Computed values

## tetragonal MgFeSi4O10 in P4/ncc
HSE06 hybrid DFT results
calculated minimum direct energy gap: 4.50 eV

## tetragonal NaLiAlBTe4 in I-4
B3LYP results
calculated minimum direct energy gap: 3.47 eV
bandgap calculated with spin–orbit coupling (SOC): 2.89 eV
density: 4.09 g/cm3
energy relative to competing phases: 112 meV per atom

## triclinic MnGa2TeS3 in P1
r2SCAN meta-GGA results
calculated minimum direct energy gap: 2.19 eV
bandgap calculated with spin–orbit coupling (SOC): 2.06 eV

## Be3TaN3 in P63/mmc
HSE06 hybrid DFT results
calculated minimum direct energy gap: 0.07 eV
bandgap calculated with spin–orbit coupling (SOC): 0.22 eV

## dehydroxylated pyrophyllite (Al2Si4O11) in P-1
GW (G0W0@r²SCAN) results
calculated minimum direct energy gap: 7.96 eV
VBM quasiparticle weight Z: 0.81
quasiparticle renormalization factor Z at the CBM: 0.88

## tetragonal In2SbP in I-42d
HSE06 hybrid DFT results
calculated minimum direct energy gap: 0.76 eV
bandgap calculated with spin–orbit coupling (SOC): 0.64 eV

## Mg2MnGaN4 in Pmn21
r2SCAN meta-GGA results
calculated minimum direct energy gap: 0.81 eV

## Cs6WAs4 in P63mc
r²SCAN+rVV10 results
calculated minimum direct energy gap: 0.66 eV
bandgap calculated with spin–orbit coupling (SOC): 0.51 eV

## monoclinic LaCu2O4 (lanthanum copper oxide) in C2/c
r²SCAN+U results
calculated minimum direct energy gap: 0.43 eV

## monoclinic C10H15NO3 in P21
HSE06 hybrid DFT results
calculated minimum direct energy gap: 6.16 eV
bandgap calculated with spin–orbit coupling (SOC): 6.08 eV

## cubic La3Sc5O12 (lanthanum scandium oxide) in Ia-3d
HSE06+D3 results
calculated minimum direct energy gap: 5.22 eV
bandgap calculated with spin–orbit coupling (SOC): 5.21 eV
density: 5.01 g/cm3
energy relative to competing phases: 101 meV per atom

## triclinic C14H8Cl4N2OS in P-1
HSE06 hybrid DFT results
calculated minimum direct energy gap: 3.85 eV
bandgap calculated with spin–orbit coupling (SOC): 3.80 eV

## Ti4B2O11 in P2/c
HSE06 hybrid DFT results
calculated minimum direct energy gap: 3.76 eV

## monoclinic AsN in Cm
HSE06 hybrid DFT results
calculated minimum direct energy gap: 2.82 eV
bandgap calculated with spin–orbit coupling (SOC): 2.13 eV
calculated lowest direct bandgap including spin-orbit interaction: 2.78 eV

## trigonal CaAl2C2 (calcium aluminum carbide) in P-3m1
HSE06 hybrid DFT results
calculated minimum direct energy gap: 2.76 eV

## orthorhombic Mg3HgO4 (magnesium mercury oxide) in Cmmm
r2SCAN meta-GGA results
calculated minimum direct energy gap: 1.67 eV
bandgap calculated with spin–orbit coupling (SOC): 1.21 eV